Calculated properties

Crystal  Symmetry  System  Theory  Remark  Result
film of I4/mmm Gd2BiO2(101) on P63/mmc InSe(0001)  -  -  r²SCAN+rVV10 with HSE06 band edges  this method failed a lab check: a barrier's change between two metals on one substrate; 4f levels left out  Schottky barrier Φ_n -0.525 eV; Schottky barrier Φ_p 1.65 eV
K6H2I3Br  C2/m  -  r²SCAN+rVV10  -  electric field gradient V_zz at H -0.017 ×10²¹ V/m²; EFG asymmetry parameter η at the H site 0.41; absolute value of eQV_zz/h at the hydrogen nucleus 0.0012 MHz; max. NQR freq. (H) 0.001 MHz; electric field gradient V_zz at Br -4.30 ×10²¹ V/m²; EFG asymmetry parameter η at the Br site 0.01
Ba2ZrTiO6  Fm-3m  -  r2SCAN  -  B/G 1.60; longitudinal acoustic velocity 7.16 km/s; transverse sound velocity 4.18 km/s; v_m 4.64 km/s; Debye temperature θ_D 576 K; κ_ph,min 1.5 W/(m K)
ordered Mg0.5Cd0.25Zn0.25Se  P-42m  -  SevenNet-0 (machine-learned potential)  -  formation energy -1.0 eV per atom
AgAuF6  R-3  -  PBEsol  -  G_VRH 7.63 GPa; E_Hill 19.50 GPa; stiffness matrix element C11 23.87 GPa; stiffness matrix element C12 2.98 GPa; stiffness matrix element C13 14.65 GPa; stiffness matrix element C33 31.26 GPa
SnFrSe2S  P-1  -  r²SCAN+rVV10  -  average net Bader charge per Fr atom 0.82 e; average net Bader charge per Sn atom 1.45 e; average net Bader charge per Se atom -0.65 e; average net Bader charge per S atom -0.98 e
KTlS  Pnma  -  r2SCAN  -  density ρ 5.002 g/cm^3; mean NN distance 2.950 angstrom; cell length a 7.293 angstrom; cell parameter along the b axis 4.831 angstrom; lattice parameter c 10.38 angstrom; ⟨d⟩ from the Tl site to its 11 NNs 3.551 angstrom
Zn2Rh2Sr  I4/mmm  neutral Zn-on-Rh antisite (Zn_{Rh}) (6-fold site), 30-atom supercell, referenced to the pure elements  SOGGA11  doubtful: it includes the strain energy of another functional's geometry  E_form 0.0 eV
CoFeCaB2  I-4m2  -  r2SCAN  -  formation energy -0.2 eV per atom
Y3GeTaCl5  I-4m2  -  r²SCAN+rVV10  the magnetic order is undecided  largest atomic magnetic moment 0.63 Bohr magnetons; μ_0M 0.00 T; magnitude of the spin polarisation of the Fermi-level density of states 0.00 %; energy by which FM order is favored over the best competing order -4 meV per magnetic atom
CaNi5Si2  Immm  -  r2SCAN  -  electric field gradient V_zz at Ca -1.28 ×10²¹ V/m²; EFG asymmetry parameter η at the Ca site 0.23; absolute value of eQV_zz/h at the calcium nucleus 1.26 MHz; max. NQR freq. (Ca) 0.268 MHz; electric field gradient V_zz at Si 2.07 ×10²¹ V/m²; EFG asymmetry parameter η at the Si site 0.00
Ir2Co3Ca2B4  Fmmm  -  r2SCAN  -  Ca 3d PDOS at E_F (states/eV/Ca atom) 0.17; Co 3d PDOS at E_F (states/eV/Co atom) 0.72; Ir 5d PDOS at E_F (states/eV/Ir atom) 0.58; B 2p PDOS at E_F (states/eV/B atom) 0.33